r2SCAN meta-GGA predicts that La2Pd17 (R-3m) has a V/N of 17.1 Å^3/atom.

r2SCAN meta-GGA gives SnInO4 (I-4m2) (-3.6% biaxial strain in the (110) plane) a V/N of 14.0 Å^3/atom.

r2SCAN meta-GGA gives Y2CoRhZn (Imm2) a V/N of 19.2 Å^3/atom.

r2SCAN meta-GGA gives Tl$_{2}$MnTi$_{2}$S$_{6}$ (C2/m, monoclinic) a V/N of 22.7 Å^3/atom.

r2SCAN meta-GGA gives YMg$_{5}$Pd (Cmcm, orthorhombic) a V/N of 22.1 Å^3/atom.

PBEsol+D3(BJ) predicts that SbGaO2Se (P4mm) (-1.5% biaxial strain in the (001) plane) has a V/N of 15.9 Å^3/atom.

r²SCAN+rVV10 gives CsCuHfSe$_{2}$S (Cmcm, orthorhombic) a V/N of 24.9 Å^3/atom.

r2SCAN meta-GGA gives TiCoIr6 (P4/mmm) a V/N of 13.9 Å^3/atom.